Simulation summary

According to DFT-r2SCAN, Ca$_{3}$Ti$_{2}$O$_{7}$ (Cmc2$_{1}$) has a density ρ of 3.81 g/cm^3, a formation energy ΔE$_{cp}$ relative to the most competing phases of 11 meV/atom and a cohesive energy of the solid of 6.36 eV/atom. Experiment gives it a density of 3.75 g/cm³ (annealed at 1200 C). At the DFT-r2SCAN level, Ag$_{2}$Cu$_{3}$F$_{8}$ (C2/m) shows an elastic stiffness C46 of -3.6 GPa. According to DFT-r2SCAN, Mg$_{2}$Co$_{3}$Si (P6$_{3}$/mmc) has a formation energy from the elements of -0.20 eV/atom. According to r2SCAN+U, MgGe$_{2}$VO$_{6}$ (P2$_{1}$/c) has an EFG V$_{zz}$ (Mg) of -2.06 ×10²¹ V/m², a η$_{Q}$(Mg) of 0.06, a magnitude of the Mg quadrupole coupling constant of 9.92 MHz, a highest Mg NQR frequency of 2.98 MHz, an EFG V$_{zz}$ (V) of 0.90 ×10²¹ V/m² and a η$_{Q}$(V) of 0.85. According to SevenNet-l3i5 (machine-learned potential), Hf$_{2}$MnRh (P4/mmm) (uniaxially strained by -1.6% along [110]) has a frequency of the lowest Γ-point optical mode (negative values denote imaginary frequencies) of 22.63 cm-1. According to DFT-r2SCAN, RaRhCuH6 (Cmcm) has a formation energy from the elements of -0.33 eV/atom. At the LC-ωPBE level, SrMgSSe (R3m) shows a theoretical lowest direct bandgap of 8.628 eV. At the r2SCAN+rVV10 level, AcRhBr (R-3m) shows a shortest Rh–Rh distance of 2.55 Å, a shortest Rh–Ac bond length of 3.19 Å and a shortest Ac–Br bond length of 3.21 Å.